Calculated properties

Crystal & Symmetry & Theory & Remark & Result \\
\hline
Ba$_{2}$Ca$_{3}$Sb$_{4}$ & P2$_{1}$/c, no. 14 & r2SCAN+rVV10 and r2SCAN & - & strongest infrared line wavenumber 174 cm^-1; IR intensity of the most intense mode 352 km/mol; sum of IR intensities 2094 km/mol; wavenumber of the highest-lying longitudinal polar phonon 223 cm^-1 \\
glassy SiBaAlBON (31.1 at.% Si, 2.2 at.% Ba, 1.9 at.% Al, 1.9 at.% B, 49.1 at.% O and 13.9 at.% N) & - & r2SCAN+rVV10 & a learned potential made the glass & high-frequency dielectric constant ε$_{∞}$ 2.54; ε$_{s}$ 5.61 \\
Na$_{3}$Ba$_{2}$N & P$\bar{3}$m1, no. 164 & r2SCAN meta-GGA & - & enthalpy of formation -0.29 eV per atom \\
C$_{5}$H$_{5}$CuN$_{3}$O$_{6}$ & C2/c, no. 15 & HSE06 hybrid DFT & - & maximum absolute site-projected moment within Cu spheres 0.75 μB \\